gamma-manganese(III) oxyhydroxide | r2SCAN+U | cell volume (16 atoms) 136.5 Å³
wüstite (ferrous oxide) | LAK | unit-cell volume (Z = 4) 79.12 Å³
CuAlSi2As4 (I-4) | DFT-HSE06 | unit cell volume (16 atoms) 338.4 Å³
monoclinic Y4AsSb2Se (#10) | DFT-r2SCAN | unit cell volume 216.3 Å³ | number of formula units Z 1 | volume per atom 27.04 Å³
tetragonal Li2Ba2O3 (#139) | DFT-r2SCAN | unit cell volume (14 atoms) 241.4 Å³
BeNi (Pm-3m) | DFT-PBEsol | cell volume (Z = 1) 17.25 Å³
monoclinic La5Te5S2 (#12) | r2SCAN+rVV10 | unit cell volume (24 atoms) 799.0 Å³
orthorhombic Cs2KMoBr3F3 (#42) | DFT-HSE06 | cell volume 1176 Å³ | number of formula units Z 4
tetragonal NaAgPo (#129) | r2SCAN+rVV10 | cell volume V 160.1 Å³ | number of formula units Z 2
hexagonal Li6AsSb (#187) | WC | unit-cell volume 144.6 Å³ | number of formula units Z 1
orthorhombic Ni5B2 (#65) | DFT-PBEsol | cell volume 125.7 Å³ | number of atoms in the cell 14 | volume per atom 8.981 Å³
cubic gadolinium bismuthide (#225) | DFT-r2SCAN | conventional cell volume 259.9 Å³ | number of atoms in the cell 8
orthorhombic Sr4Sn3Si (#25) | DFT-PBEsol | cell volume V (8 atoms) 256.0 Å³
monoclinic MgPb4Se5 (#12) | DFT-r2SCAN | volume of the unit cell 555.2 Å³ | number of formula units Z 2
hexagonal InBN2 (#187) | vdW-DF-C09 (remark: doubtful: it relaxed to a cell whose proportions differ from the given one's by over 8%) | unit-cell volume 45.51 Å³ | number of atoms in the cell 4 | volume per atom 11.38 Å³
hexagonal hafnium ditelluride (#194) | r2SCAN+D3(BJ) | volume of the unit cell 186.4 Å³ | number of formula units Z 2 | volume per atom 31.07 Å³